Calculations on TaNbSe2Cl2 (space group Pmn21) with DFT (r2SCAN) yield a net moment per formula unit of 0.00 μB.
Calculations on CaTi2O4-type magnesium aluminate with DFT (r2SCAN) yield a net moment per formula unit of 0.00 μB.
With DFT (PBE), we obtain for Li3Ge (space group P63/mmc) a net moment per formula unit of 0.00 μB.
Calculations on tetragonal barium tin antimonide (Ba4SnSb) (space group I4mm, No. 107) with r²SCAN+rVV10 (remark: the magnetic order is undecided) yield a net moment per formula unit of 0.63 μB.
With rMS-RPBEl, we obtain for orthorhombic Fe-Co compound FeCo7 (space group Pmmm, No. 47) a net moment per formula unit of 15.00 μB.
Calculations on cubic La-Mg-Rh compound LaMgRh2 (space group Fm-3m, No. 225) with DFT (r2SCAN) yield a net moment per formula unit of 0.00 μB.
With DFT (r2SCAN), we obtain for tetragonal Sc2ReOs4IrB2 (space group P4/mbm, No. 127) a net moment per formula unit of 0.00 μB.
Calculations on orthorhombic barium lead titanium oxide (BaPbTi2O6) (space group Pmm2, No. 25) with DFT (r2SCAN) yield a net moment per formula unit of 0.00 μB.
With r²SCAN+rVV10, we obtain for orthorhombic cesium actinium bromide (Cs2AcBr5) (space group Cmcm, No. 63) a net moment per formula unit of 0.00 μB.
Calculations on triclinic copper monofluorophosphate (space group P-1, No. 2) with r²SCAN+U+rVV10 yield a net moment per formula unit of 0.00 μB.
Calculations on cubic Ta-Rh-Co compound TaRhCo4 (space group F-43m, No. 216) with DFT (r2SCAN) yield a net moment per formula unit of 7.21 μB.
Calculations on monoclinic Y4Te3S2 (space group C2/m, No. 12) with DFT (r2SCAN) yield a net moment per formula unit of 0.00 μB.